{"compound": "Sr3W2N6", "space_group": "I4/mmm", "system": "(101) surface, ending in WN over N", "method": "DFT-r2SCAN", "shift of the outer W atoms toward the vacuum, relative to the slab midplane [Å]": -0.07, "shift of the outer N atoms toward the vacuum, relative to the slab midplane [Å]": 0.32}
{"compound": "NiAs-type manganese bismuth", "system": "(11-22) surface, terminated by half a plane of Mn, with Bi beneath", "method": "DFT-r2SCAN", "shift of the outer Mn atoms toward the vacuum, relative to the slab midplane [Å]": -2.53}